Calculated properties

Crystal  Symmetry  Theory  Result
Mg3CuAl3Si2  P-62m  rVV10  cell volume V 155.2 Å³; number of formula units Z 1
IrCuAl2  Cmme  HISS  cell volume V (16 atoms) 210.5 Å³
Ta₃Nb₃CN₅  Cm  PBEsol  cell volume V (24 atoms) 252.3 Å³
Y₂RuIn  Fm3̄m  r2SCAN  cell volume V 365.3 Å³; number of atoms in the cell 16
La₂Pd₆Ge  R3̄m  r2SCAN  cell volume V (hexagonal axes, Z = 3) 514.4 Å³
CaGa₂Sb  P4/mmm  optPBE-vdW  cell volume V (4 atoms) 96.53 Å³
zinc-blende SiGe  F-43m  PBEsol  cell volume V 169.8 Å³; number of formula units Z 4; volume per atom 21.23 Å³
Zr₂RuGa₃  P6₃/mmc  r2SCAN  cell volume V 200.3 Å³; number of formula units Z 2; volume per atom 16.69 Å³
Ag₂BeGeO₄  I4̄  HSE06  cell volume V (Z = 2) 189.8 Å³
TaAsO4  Pna21  r2SCAN  cell volume V (24 atoms) 319.0 Å³; volume per atom 13.29 Å³
BeCO₃ (beryllium carbonate)  Ama2  r2SCAN  cell volume V (20 atoms) 206.8 Å³
CoNi₃SiGe  P3m1  MACE-MPA-0 (machine-learned potential)  cell volume V 67.64 Å³; number of formula units Z 1
Zr₄Si₂CN  P3̄m1  MS1  cell volume V (Z = 1) 126.5 Å³
AuCuIn2S4  I-4  PET-OMAD-S (machine-learned potential)  cell volume V 354.7 Å³; number of formula units Z 2
MgCd3S2Se2  R-3m  r2SCAN  cell volume V (hexagonal axes) 503.6 Å³; number of formula units Z 3
Ti3Au2In  P4/mmm  PBEsol  cell volume V (6 atoms) 102.2 Å³
Mn4O(PO4)2  P21/c  r²SCAN+U  cell volume V (60 atoms) 712.8 Å³; volume per atom 11.88 Å³
Ca2PtZn  Pmc21  r2SCAN  cell volume V 194.5 Å³; number of atoms in the cell 8
KTlLu₂O₄  R3̄m  PBE  cell volume V (hexagonal axes) 387.4 Å³; number of atoms in the cell 24
Rb₂TlAsF₆  Fm3̄m  r²SCAN+rVV10  cell volume V (Z = 4) 786.0 Å³
Ba2SrY3Ag3Sn3  Imm2  PBEsol  cell volume V 677.2 Å³; number of formula units Z 2
Nb₂RuB₂  P4/mnc  r2SCAN  cell volume V 237.2 Å³; number of formula units Z 4
InSbS₄  Cmmm  MACE-MPA-0 (machine-learned potential)  cell volume V 290.1 Å³; number of formula units Z 2; volume per atom 24.17 Å³
Zr₆Ru₂LiZn₃  I4mm  r²SCAN+SOC  cell volume V 431.8 Å³; number of formula units Z 2